Calculated properties

alpha-silver gallium oxide (space group R3̄m, rhombohedral) was studied in DFT (LDA), where its volume of the unit cell (hexagonal axes) equals 138.6 Å³ and its number of atoms in the cell equals 12.
Nb2NiBi (space group P21/m) was studied in r2SCAN+SOC, where its cell volume equals 146.3 Å³, its number of atoms in the cell equals 8 and its volume per atom equals 18.29 Å³.